formula & symmetry & system & method & remark & result \\
\hline
LaCu2O4 (lanthanum copper oxide) & C2/c & at 300 K & r2SCAN meta-GGA & - & lattice thermal conductivity 12 W/(m K); isotopically pure lattice thermal conductivity 12 W/(m K); lattice thermal conductivity in 100 nm grains 6.8 W/(m K); lattice thermal diffusivity 4.3 mm²/s; isochoric heat capacity 2.75 MJ/(m³ K); heat capacity weighted anharmonic linewidth percent of frequency 1.1 \\
CuBe2InTe4 (copper beryllium indium telluride) & I-4 & - & r²SCAN+rVV10 & - & calculated band gap 1.11 eV \\
ZrZn2In & P4/mmm & - & r2SCAN meta-GGA & - & mean Bader charge (Zr) 1.28 e; mean Bader charge (Zn) -0.44 e; mean Bader charge (In) -0.41 e \\
Sc5Ru4Rh intermetallic & P4/mmm & - & r2SCAN meta-GGA & - & interband ε2 (3 eV) 12; interband ε2 (5 eV) 12 \\
Mg2Zn3SeS4 & I-4m2 & at 600 K & r2SCAN meta-GGA & - & frequency below which heat is carried (50%) 54 cm-1; frequency below which heat is carried (90%) 109 cm-1 \\
SrZn2Br6 (strontium zinc bromide) & C2/c & - & r²SCAN+rVV10 & - & nearest neighbours (Zn–Br) 2.37 Å; nearest neighbours (Sr–Br) 2.96 Å \\
CaB4Se7 & Pmn21 & - & r2SCAN meta-GGA & - & hole mass (along c) 0.74 m_e; hole mass (along b) 1.9 m_e; hole mass (along a) 5.5 m_e \\
K6HF5 & C2/m & - & r²SCAN with spin–orbit coupling & - & valence spin splitting 0.00 meV; valence spin splitting coefficient α 0.00 eV Å; conduction spin splitting 0.00 meV; conduction spin splitting coefficient α 0.00 eV Å \\
TiNbAl intermetallic & P63/mmc & - & MACE-MPA-0 (machine-learned potential) & - & shear modulus (Hill average) 73.84 GPa; Young's modulus (Hill average) 192.6 GPa; elastic constant C11 277.0 GPa; elastic constant C12 132.0 GPa; elastic constant C13 87.48 GPa; elastic constant C33 304.3 GPa \\
Ti2Mn2Ir2GaSi & P-4m2 & - & r2SCAN meta-GGA & - & density 10.8 g/cm³ \\
V7Ga3H2 (vanadium gallium hydride) & Cmmm & - & r2SCAN meta-GGA & - & formation energy -0.30 eV per atom \\
sapphire (Al2O3) & - & substitutional boron on the oxygen site (B_{O}) & HSE06 hybrid DFT & further charges may be stable & zero phonon line (hole capture at charge +1) 4.28 eV; relaxation energy (hole capture at charge +1) 1.56 eV; mean phonon energy (hole capture at charge +1) 93 meV; lower bound on the Huang Rhys factor (hole capture at charge +1) 16.8; classical barrier to nonradiative capture (hole capture at charge +1) 1.19 eV; emission peak if radiative (hole capture at charge +1) 2.72 eV \\